crystal & space group & theory & result \\
\hline
Y2Cr3O12 & P-1 & r2SCAN with spin–orbit coupling & SOC-induced valence-band spin splitting 0.00 meV; spin-splitting coefficient α$_{VB}$ 0.00 eV Å; SOC-induced conduction-band spin splitting 0.00 meV; conduction band spin splitting parameter α$_c$ 0.00 eV Å \\
orthorhombic RbIn$_2$Sn$_2$Br$_7$ & Imm2, orthorhombic & r2SCAN with spin–orbit coupling & SOC-induced valence-band spin splitting 46 meV; SOC-induced conduction-band spin splitting 120 meV \\
Cs2Pb2SeS2 & C2/m & r2SCAN with spin–orbit coupling & SOC-induced valence-band spin splitting 0.00 meV; spin-splitting coefficient α$_{VB}$ 0.00 eV Å; SOC-induced conduction-band spin splitting 0.00 meV; conduction band spin splitting parameter α$_c$ 0.00 eV Å \\
triclinic Rh(SO$_4$)F & P$\bar{1}$, triclinic & r2SCAN with spin–orbit coupling & SOC-induced valence-band spin splitting 0.00 meV; spin-splitting coefficient α$_{VB}$ 0.00 eV Å; SOC-induced conduction-band spin splitting 0.00 meV; conduction band spin splitting parameter α$_c$ 0.00 eV Å \\
tetragonal H$_2$S (hydrogen sulfide) & I4$_1$/acd, tetragonal & r2SCAN with spin–orbit coupling & SOC-induced valence-band spin splitting 0.00 meV; spin-splitting coefficient α$_{VB}$ 0.00 eV Å; SOC-induced conduction-band spin splitting 0.00 meV; conduction band spin splitting parameter α$_c$ 0.00 eV Å \\
NaB12CP & Ima2 & r2SCAN with spin–orbit coupling & SOC-induced valence-band spin splitting 0.00 meV; SOC-induced conduction-band spin splitting 0.00 meV \\
monoclinic C$_7$H$_4$OBr$_2$ & P2$_1$/m, monoclinic & r2SCAN with spin–orbit coupling & SOC-induced valence-band spin splitting 0.00 meV; spin-splitting coefficient α$_{VB}$ 0.00 eV Å; SOC-induced conduction-band spin splitting 0.00 meV; conduction band spin splitting parameter α$_c$ 0.00 eV Å \\
cubic Fr$_2$TlAlH$_6$ & Fm$\bar{3}$m, cubic & r2SCAN with spin–orbit coupling & SOC-induced valence-band spin splitting 0.00 meV; spin-splitting coefficient α$_{VB}$ 0.00 eV Å; SOC-induced conduction-band spin splitting 0.00 meV; conduction band spin splitting parameter α$_c$ 0.00 eV Å \\
orthorhombic RbLiY$_2$O$_4$ & Cmcm, orthorhombic & r2SCAN with spin–orbit coupling & SOC-induced valence-band spin splitting 0.00 meV; spin-splitting coefficient α$_{VB}$ 0.00 eV Å; SOC-induced conduction-band spin splitting 0.00 meV; conduction band spin splitting parameter α$_c$ 0.00 eV Å \\
Rb4Cu2BiSb & Amm2 & r2SCAN with spin–orbit coupling & SOC-induced valence-band spin splitting 98 meV; spin-splitting coefficient α$_{VB}$ 0.75 eV Å; SOC-induced conduction-band spin splitting 0.00 meV; conduction band spin splitting parameter α$_c$ 0.15 eV Å \\
Pb7TeO13 & R3m & r2SCAN with spin–orbit coupling & SOC-induced valence-band spin splitting 5 meV; SOC-induced conduction-band spin splitting 0.00 meV \\
trigonal FrRb$_2$I$_3$ & P$\bar{3}$m1, trigonal & r2SCAN with spin–orbit coupling & SOC-induced valence-band spin splitting 0.00 meV; spin-splitting coefficient α$_{VB}$ 0.00 eV Å; SOC-induced conduction-band spin splitting 0.00 meV; conduction band spin splitting parameter α$_c$ 0.00 eV Å \\
tetragonal MgGaRhO$_4$ & P4$_1$22, tetragonal & r2SCAN with spin–orbit coupling & SOC-induced valence-band spin splitting 5 meV; spin-splitting coefficient α$_{VB}$ 0.08 eV Å; SOC-induced conduction-band spin splitting 1 meV \\
rhombohedral K$_2$SrBe$_2$Cl$_8$ & R$\bar{3}$m, rhombohedral & r2SCAN with spin–orbit coupling & SOC-induced valence-band spin splitting 0.00 meV; spin-splitting coefficient α$_{VB}$ 0.00 eV Å; SOC-induced conduction-band spin splitting 0.00 meV; conduction band spin splitting parameter α$_c$ 0.00 eV Å \\
monoclinic RbSbO$_2$ & C2/c, monoclinic & r2SCAN with spin–orbit coupling & SOC-induced valence-band spin splitting 0.00 meV; spin-splitting coefficient α$_{VB}$ 0.00 eV Å; SOC-induced conduction-band spin splitting 0.00 meV; conduction band spin splitting parameter α$_c$ 0.00 eV Å \\
ZnSnF4 & C2/c & r2SCAN with spin–orbit coupling & SOC-induced valence-band spin splitting 0.00 meV; spin-splitting coefficient α$_{VB}$ 0.00 eV Å; SOC-induced conduction-band spin splitting 0.00 meV; conduction band spin splitting parameter α$_c$ 0.00 eV Å \\
rhombohedral TlYTe$_2$ & R$\bar{3}$m, rhombohedral & r2SCAN with spin–orbit coupling & SOC-induced valence-band spin splitting 0.00 meV; spin-splitting coefficient α$_{VB}$ 0.00 eV Å; SOC-induced conduction-band spin splitting 0.00 meV; conduction band spin splitting parameter α$_c$ 0.00 eV Å \\
Na2LiAlAs2 & Cmce & r2SCAN with spin–orbit coupling & SOC-induced valence-band spin splitting 0.00 meV; spin-splitting coefficient α$_{VB}$ 0.00 eV Å; SOC-induced conduction-band spin splitting 0.00 meV; conduction band spin splitting parameter α$_c$ 0.00 eV Å \\
monoclinic TlYP$_2$Se$_6$ & P2$_1$, monoclinic & r2SCAN with spin–orbit coupling & SOC-induced valence-band spin splitting 20 meV; spin-splitting coefficient α$_{VB}$ 0.28 eV Å; SOC-induced conduction-band spin splitting 0.00 meV; conduction band spin splitting parameter α$_c$ 0.10 eV Å \\
triclinic C$_4$H$_{10}$Sb & P$\bar{1}$, triclinic & r2SCAN with spin–orbit coupling & SOC-induced valence-band spin splitting 0.00 meV; spin-splitting coefficient α$_{VB}$ 0.00 eV Å; SOC-induced conduction-band spin splitting 0.00 meV; conduction band spin splitting parameter α$_c$ 0.00 eV Å \\
Sr(BF4)2 & C2/m & r2SCAN with spin–orbit coupling & SOC-induced valence-band spin splitting 0.00 meV; spin-splitting coefficient α$_{VB}$ 0.00 eV Å; SOC-induced conduction-band spin splitting 0.00 meV; conduction band spin splitting parameter α$_c$ 0.00 eV Å \\
hexagonal LiTcO$_4$·3H$_2$O & P6$_3$mc, hexagonal & r2SCAN with spin–orbit coupling & SOC-induced valence-band spin splitting 0.00 meV; SOC-induced conduction-band spin splitting 0.00 meV \\
rhombohedral La$_2$GeTe & R3m, rhombohedral & r2SCAN with spin–orbit coupling & SOC-induced valence-band spin splitting 6 meV; spin-splitting coefficient α$_{VB}$ 0.60 eV Å; SOC-induced conduction-band spin splitting 5 meV; conduction band spin splitting parameter α$_c$ 0.54 eV Å \\
monoclinic AgPO$_4$ & C2/c, monoclinic & r2SCAN with spin–orbit coupling & SOC-induced valence-band spin splitting 0.00 meV; spin-splitting coefficient α$_{VB}$ 0.00 eV Å; SOC-induced conduction-band spin splitting 0.00 meV; conduction band spin splitting parameter α$_c$ 0.00 eV Å \\